formula  space group  system  theory  ⟨δ⟩ relative to Ru metal [mm/s]
ScRu6Al5  Immm, #71  99Ru Mössbauer effect  DFT (r2SCAN)  -0.36